- hexagonal YNi₃Si₂ [P6/mmm]: r²SCAN distance between the nearest nickel and silicon atoms 2.33 Å, distance between the nearest yttrium and silicon atoms 2.97 Å
- hexagonal Au₂Ga₂Sn [P6₃/mmc]: r²SCAN distance between the nearest gold and gallium atoms 2.60 Å, distance between the nearest gold and tin atoms 2.87 Å
- rhombohedral NaScS₂ [R3̄m]: r²SCAN distance between the nearest scandium and sulfur atoms 2.60 Å, distance between the nearest sodium and sulfur atoms 2.86 Å
- monoclinic SrGaNbO₅ [C2/c]: r²SCAN distance between the nearest gallium and oxygen atoms 1.84 Å, distance between the nearest niobium and oxygen atoms 1.96 Å, distance between the nearest strontium and oxygen atoms 2.48 Å
- orthorhombic Sc₄NSe₃ [Cmmm]: r²SCAN distance between the nearest scandium and nitrogen atoms 2.24 Å, distance between the nearest scandium and selenium atoms 2.65 Å
- orthorhombic Nb₄Au [Fmmm]: r²SCAN closest Au–Au contact distance 2.80 Å, closest Nb–Nb contact distance 2.80 Å
- tetragonal CaAuBi₂ [I4/mmm]: r2SCAN+rVV10 distance between the nearest gold and bismuth atoms 2.97 Å, distance between the nearest calcium and gold atoms 3.22 Å, closest Bi–Bi contact distance 3.29 Å
- monoclinic Sr₂AgAu₆Zn [C2/m]: r²SCAN distance between the nearest gold and zinc atoms 2.57 Å, distance between the nearest silver and gold atoms 2.74 Å, distance between the nearest strontium and gold atoms 3.26 Å
- tetragonal Sr₂RhAg₃Sn₄ [P4̄m2]: r²SCAN distance between the nearest silver and tin atoms 2.69 Å, distance between the nearest rhodium and tin atoms 2.69 Å, distance between the nearest strontium and silver atoms 3.55 Å
- orthorhombic La₂Ni₅Zn₅ [Pmmm]: r²SCAN closest Ni–Ni contact distance 2.47 Å, distance between the nearest nickel and zinc atoms 2.51 Å, distance between the nearest lanthanum and nickel atoms 2.97 Å
- tetragonal Mg₃PdPt₂ [P4/mmm]: r²SCAN distance between the nearest magnesium and platinum atoms 2.72 Å, distance between the nearest magnesium and palladium atoms 2.74 Å
- monoclinic CeAg₂Cl₈ [C2/c]: r2SCAN+rVV10 closest Cl–Cl contact distance 2.04 Å, distance between the nearest cerium and chlorine atoms 2.56 Å, distance between the nearest silver and chlorine atoms 2.59 Å
- orthorhombic TiPd₃Au₂ [Cmmm]: r²SCAN distance between the nearest titanium and palladium atoms 2.73 Å, distance between the nearest palladium and gold atoms 2.75 Å
- tetragonal BaPd₄SbAs₂ [P4/mmm]: r²SCAN distance between the nearest palladium and arsenic atoms 2.57 Å, distance between the nearest palladium and antimony atoms 2.69 Å, distance between the nearest barium and arsenic atoms 3.44 Å
- monoclinic Ni₂PdTe₃ [P2₁/m]: r2SCAN+rVV10 distance between the nearest nickel and tellurium atoms 2.46 Å, distance between the nearest nickel and palladium atoms 2.70 Å
- orthorhombic SrMnN₂ [Cmce]: r²SCAN distance between the nearest manganese and nitrogen atoms 1.79 Å, distance between the nearest strontium and nitrogen atoms 2.52 Å